Calculated properties

HSE run on Pt4Pd4Rh (space group Cm) finished: volume of the conventional unit cell (18 atoms) = 266.4 Å³
r²SCAN run on MoPAs (space group Cm) finished: volume of the conventional unit cell = 189.8 Å³, number of formula units Z = 4
GGA-PBE run on Sn8AuAg (space group C222) finished: volume of the conventional unit cell = 537.7 Å³, number of atoms in the cell = 20
MACE-MPA-0+D3(BJ) (machine-learned potential) run on NaCd2ScSe3S (space group Cm) finished: volume of the conventional unit cell (16 atoms) = 451.4 Å³, volume per atom = 28.22 Å³
r²SCAN run on ordered Sc0.25In0.25Al0.5N (space group P2/m) finished: volume of the conventional unit cell (8 atoms) = 81.08 Å³
PET-OMAD-S (machine-learned potential) run on magnesium oxide (MgO) (space group Fm-3m) finished: volume of the conventional unit cell = 75.07 Å³, number of atoms in the cell = 8, volume per atom = 9.384 Å³
r²SCAN run on Ho4O4(BO3)Cl (space group P21/c) finished: volume of the conventional unit cell = 714.0 Å³, number of formula units Z = 4, volume per atom = 13.73 Å³
r²SCAN run on In4Al3P4As3 (space group R3m) finished: volume of the conventional unit cell (hexagonal axes) = 1027 Å³, number of formula units Z = 3, volume per atom = 24.45 Å³
r²SCAN run on NaTl-type CdLi finished: volume of the conventional unit cell = 297.0 Å³, number of formula units Z = 8, volume per atom = 18.56 Å³
optB88-vdW run on InKSe2 (space group P-3m1) finished: volume of the conventional unit cell (Z = 1) = 111.2 Å³
r²SCAN run on Sc2SiS (space group R-3m) finished: volume of the conventional unit cell (hexagonal axes, Z = 3) = 230.4 Å³
r2SCAN+rVV10 run on PuKCsCl6 (space group P-31c) finished: volume of the conventional unit cell = 668.3 Å³, number of formula units Z = 2
WC run on barium disulfide (BaS2) (space group Immm) finished: volume of the conventional unit cell (Z = 2) = 176.1 Å³, volume per atom = 29.35 Å³
GFN1-xTB (tight binding) run on β-silicon nitride (space group P63/m) finished: volume of the conventional unit cell = 158.6 Å³, number of formula units Z = 2, volume per atom = 11.33 Å³
r²SCAN run on Zn2MgTe3 (space group P3m1) finished: volume of the conventional unit cell (Z = 2) = 362.7 Å³
PBE+D3(BJ) run on rock-salt barium sulfide (space group Fm-3m) finished: volume of the conventional unit cell = 264.2 Å³, number of formula units Z = 4